Crystal	Symmetry	System	Functional	Remark	Result
tetragonal LaBaF5	I4_1md, no. 109	element: F, temperature: 800, vacancies: 0	PET-MAD, by classical dynamics	-	log10 of F's tracer diffusion coefficient (or its upper limit) at 800 K in the perfect crystal, in dynamics under a universal potential -5.36 cm²/s; log10 of F's ionic conductivity (or its upper limit) at 800 K in the perfect crystal, in dynamics under a universal potential 0.06 S/cm; activation energy of F's diffusion in the perfect crystal, in dynamics under a universal potential 0.35 eV
tetragonal LaKF4	I4_1/amd, no. 141	element: F, temperature: 800, vacancies: 0	PET-MAD, by classical dynamics	an upper limit	log10 of F's tracer diffusion coefficient (or its upper limit) at 800 K in the perfect crystal, in dynamics under a universal potential -7.23 cm²/s; log10 of F's ionic conductivity (or its upper limit) at 800 K in the perfect crystal, in dynamics under a universal potential -2.06 S/cm
Rb2HfF6	P-3m1	element: F, temperature: 800, vacancies: 0	PET-MAD, by classical dynamics	an upper limit	log10 of F's tracer diffusion coefficient (or its upper limit) at 800 K in the perfect crystal, in dynamics under a universal potential -8.32 cm²/s; log10 of F's ionic conductivity (or its upper limit) at 800 K in the perfect crystal, in dynamics under a universal potential -3.42 S/cm
rhombohedral ZrBaF6	R-3, no. 148	element: F, temperature: 800, vacancies: 0	PET-MAD, by classical dynamics	an upper limit	log10 of F's tracer diffusion coefficient (or its upper limit) at 800 K in the perfect crystal, in dynamics under a universal potential -8.23 cm²/s; log10 of F's ionic conductivity (or its upper limit) at 800 K in the perfect crystal, in dynamics under a universal potential -3.31 S/cm